Computed values

Within MACE-MPA-0 (machine-learned potential), CaZrIr2 in P4/mmm is found to have a unit cell volume (Z = 1) of 77.22 Å³.
Sr2LaFe3O9 in P-3m1 was studied in HSE06 hybrid DFT, where its volume of the unit cell equals 172.9 Å³ and its number of formula units Z equals 1.